We ran r²SCAN on YTa2Ru2 (I4/mmm) and found that its B$_{0}$ is 166 GPa.